Computed values

Y6C2PTe3 (space group C2/m, No. 12) was studied in r2SCAN, where its Bader partial charge averaged over Y sites equals 1.79 e, its Bader partial charge averaged over C sites equals -2.34 e, its Bader partial charge averaged over P sites equals -1.99 e and its Bader partial charge averaged over Te sites equals -1.36 e. Within r2SCAN, CaRh6SbAs3 (space group P-6m2) is found to have a Bader partial charge averaged over Ca sites of 1.41 e, a Bader partial charge averaged over Rh sites of -0.29 e, a Bader partial charge averaged over Sb sites of 0.65 e and a Bader partial charge averaged over As sites of -0.12 e. Bi7Sb (space group Cm, No. 8) was studied in r2SCAN+rVV10, where its Bader partial charge averaged over Bi sites equals 0.03 e and its Bader partial charge averaged over Sb sites equals -0.20 e. Ce4Mo4Al7C3 (space group P-1) was studied in r2SCAN, where its Bader partial charge averaged over Ce sites equals 1.20 e, its Bader partial charge averaged over Mo sites equals 0.50 e, its Bader partial charge averaged over Al sites equals -0.32 e and its Bader partial charge averaged over C sites equals -1.50 e. MnPdPtGa (space group I-4m2, No. 119) was studied in r2SCAN, where its Bader partial charge averaged over Mn sites equals 0.97 e, its Bader partial charge averaged over Pd sites equals -0.51 e, its Bader partial charge averaged over Pt sites equals -1.09 e and its Bader partial charge averaged over Ga sites equals 0.63 e. Within r2SCAN, CsUVO6 (space group P2_1/c, No. 14) is found to have a Bader partial charge averaged over Cs sites of 0.92 e, a Bader partial charge averaged over U sites of 3.06 e, a Bader partial charge averaged over V sites of 2.28 e and a Bader partial charge averaged over O sites of -1.04 e. Within r2SCAN+rVV10, ordered Mg0.5Zn0.5Te (space group P3m1, No. 156) is found to have a Bader partial charge averaged over Mg sites of 1.60 e, a Bader partial charge averaged over Zn sites of 0.63 e and a Bader partial charge averaged over Te sites of -1.12 e. Y4RuSb (space group C2/c, No. 15) was studied in r2SCAN, where its Bader partial charge averaged over Y sites equals 1.23 e, its Bader partial charge averaged over Ru sites equals -2.72 e and its Bader partial charge averaged over Sb sites equals -2.18 e. Within r2SCAN+rVV10, NaTl4Cl5 (space group C2/m, No. 12) is found to have a Bader partial charge averaged over Na sites of 0.88 e, a Bader partial charge averaged over Tl sites of 0.72 e and a Bader partial charge averaged over Cl sites of -0.75 e. Within r2SCAN+rVV10, SnICl (space group Pnma, No. 62) is found to have a Bader partial charge averaged over Sn sites of 1.17 e, a Bader partial charge averaged over I sites of -0.48 e and a Bader partial charge averaged over Cl sites of -0.69 e. La2Cu4ZnGe3 (space group P-4m2, No. 115) was studied in r2SCAN, where its Bader partial charge averaged over La sites equals 1.54 e, its Bader partial charge averaged over Cu sites equals -0.31 e, its Bader partial charge averaged over Zn sites equals -0.03 e and its Bader partial charge averaged over Ge sites equals -0.60 e. Within r2SCAN, Ni7InSb2 (space group I4/mmm, No. 139) is found to have a Bader partial charge averaged over Ni sites of -0.14 e, a Bader partial charge averaged over In sites of 0.52 e and a Bader partial charge averaged over Sb sites of 0.22 e. Within r2SCAN+rVV10, HgV2O2F8 (space group P-1, No. 2) is found to have a Bader partial charge averaged over Hg sites of 1.47 e, a Bader partial charge averaged over V sites of 2.43 e, a Bader partial charge averaged over O sites of -0.61 e and a Bader partial charge averaged over F sites of -0.64 e. VCo6Al5 (space group Cmmm, No. 65) was studied in r2SCAN, where its Bader partial charge averaged over V sites equals 1.05 e, its Bader partial charge averaged over Co sites equals -1.82 e and its Bader partial charge averaged over Al sites equals 1.97 e. ordered SrGa0.75Al0.25 (space group Pmm2, No. 25) was studied in r2SCAN, where its Bader partial charge averaged over Sr sites equals 1.29 e, its Bader partial charge averaged over Ga sites equals -1.51 e and its Bader partial charge averaged over Al sites equals -0.62 e. CsTlAgCl3 (space group P2_1/m, No. 11) was studied in r2SCAN+rVV10, where its Bader partial charge averaged over Cs sites equals 0.86 e, its Bader partial charge averaged over Tl sites equals 0.71 e, its Bader partial charge averaged over Ag sites equals 0.54 e and its Bader partial charge averaged over Cl sites equals -0.71 e. Y2BiAs (space group P6_3/mmc, No. 194) was studied in r2SCAN+rVV10, where its Bader partial charge averaged over Y sites equals 1.75 e, its Bader partial charge averaged over Bi sites equals -1.60 e and its Bader partial charge averaged over As sites equals -1.90 e. K2Na3SiP3 (space group Pnma, No. 62) was studied in r2SCAN+rVV10, where its Bader partial charge averaged over K sites equals 0.76 e, its Bader partial charge averaged over Na sites equals 0.81 e, its Bader partial charge averaged over Si sites equals 1.75 e and its Bader partial charge averaged over P sites equals -1.90 e. Within r2SCAN, Y3Fe2CoNi6 (space group R-3m) is found to have a Bader partial charge averaged over Y sites of 1.56 e, a Bader partial charge averaged over Fe sites of 0.02 e, a Bader partial charge averaged over Co sites of -0.59 e and a Bader partial charge averaged over Ni sites of -0.69 e. LaAu3In7 (space group R-3c, No. 167) was studied in r2SCAN, where its Bader partial charge averaged over La sites equals 1.52 e, its Bader partial charge averaged over Au sites equals -1.16 e and its Bader partial charge averaged over In sites equals 0.28 e. VIr3Ga2 (space group P4/mmm) was studied in r2SCAN, where its Bader partial charge averaged over V sites equals 1.29 e, its Bader partial charge averaged over Ir sites equals -0.99 e and its Bader partial charge averaged over Ga sites equals 0.84 e. Within r2SCAN+U, La2CuIrO6 (space group P2_1/m, No. 11) is found to have a Bader partial charge averaged over La sites of 2.16 e, a Bader partial charge averaged over Cu sites of 1.16 e, a Bader partial charge averaged over Ir sites of 1.71 e and a Bader partial charge averaged over O sites of -1.20 e. Ba5Bi2P (space group Pnma, No. 62) was studied in r2SCAN+rVV10, where its Bader partial charge averaged over Ba sites equals 1.13 e, its Bader partial charge averaged over Bi sites equals -1.86 e and its Bader partial charge averaged over P sites equals -1.93 e. Y2Ni3RuAs4 (space group P-4m2, No. 115) was studied in r2SCAN, where its Bader partial charge averaged over Y sites equals 1.76 e, its Bader partial charge averaged over Ni sites equals -0.20 e, its Bader partial charge averaged over Ru sites equals -0.47 e and its Bader partial charge averaged over As sites equals -0.61 e.